Computed values

## monoclinic Ba$_{2}$CaO$_{6}$U (C2/m), fluorine incorporated on the oxygen sublattice, site 4i at 0.27 0 0.19, in the growth that favours it most
r2SCAN with HSE06 band edges results
ΔE$_{f}$(q = +1) with the Fermi energy at the VBM: -2.48 eV
ΔE$_{f}$(q = 0) with the Fermi energy at the VBM: 0.25 eV